Simulation summary

r2SCAN predicts that Sr3Cu2Sn7 (Cmmm) has a K_0 of 51 GPa.
LDA predicts that InNbO4 (P2/c) has a K_0 of 186 GPa. When it is measured, the bulk modulus is 179 GPa (wolframite).
r2SCAN+U gives sarcopside-type nickel orthophosphate a K_0 of 113 GPa.
r2SCAN predicts that ilmenite-type magnesium metagermanate has a K_0 of 188 GPa. As measured, it has a bulk modulus of 187 GPa (ilmenite structure, isothermal, pressure derivative assumed 4, static compression).
BEEF-vdW gives AgAs2LiSr2 (P-6m2, No. 187) a K_0 of 42 GPa.
r2SCAN predicts that Pd3RhZn4 (Pmmm, No. 47) has a K_0 of 170 GPa.
r2SCAN predicts that BFeLaN (P4/nmm, No. 129) has a K_0 of 141 GPa.
r2SCAN predicts that europium chlorapatite (ClEu5O12P3) has a K_0 of 78 GPa.
r2SCAN gives BiLaO3 (R3c, No. 161) a K_0 of 45 GPa.
r2SCAN+U+rVV10 gives Fe(CO3)2 (P-3) a K_0 of 42 GPa.
r2SCAN gives ScZrFeNi (P4mm) a K_0 of 109 GPa.
r2SCAN predicts that GeO8TiZr2 (P2, No. 3) has a K_0 of 211 GPa.
r2SCAN+U predicts that CrO6ScTe (P-31c, No. 163) has a K_0 of 179 GPa.
r2SCAN gives GaMnS7Sm3 (P6_3, No. 173) a K_0 of 63 GPa.
r2SCAN predicts that Cl2O8Pr2Ti3 (Pbcn, No. 60) has a K_0 of 91 GPa.
r2SCAN predicts that Pd4PtZn5 (P4/mmm, No. 123) has a K_0 of 168 GPa.